First-principles data

Q: What does r2SCAN give for orthorhombic U4Co4GaAl [Pmmm, #47]?
A: The cell volume is 168.9 Å³ and the number of formula units Z is 1.

Q: What does PET-OMat-S (machine-learned potential) give for tetragonal SrIr2As2 [I4/mmm, #139]?
A: The cell volume (10 atoms) is 205.3 Å³ and the volume per atom is 20.53 Å³.

Q: What does MACE-MPA-0 (machine-learned potential) give for monoclinic In2AlGaPAs3 [Cm, #8]?
A: The cell volume (16 atoms) is 411.6 Å³ and the volume per atom is 25.72 Å³.

Task: estimate the r2SCAN result for rhombohedral Ba3(AsO4)2 [R-3m, #166].
Answer: cell volume (hexagonal axes) 616.6 Å³ and number of atoms in the cell 39

Q: What does r2SCAN give for orthorhombic LaLu5IrTe2 [Amm2, #38]?
A: The cell volume (18 atoms) is 471.1 Å³.

Task: estimate the PBEsol result for cubic MnPd2Cu [Fm-3m, #225].
Answer: cell volume (Z = 4) 217.5 Å³

Q: What does PBE+D3(BJ) give for orthorhombic MoAsI [Pnma, #62]?
A: The cell volume is 267.0 Å³ and the number of formula units Z is 4.

Q: What does LDA give for tetragonal LuBiAl2O6 [P4/mmm, #123]?
A: The cell volume (Z = 1) is 98.73 Å³ and the volume per atom is 9.873 Å³.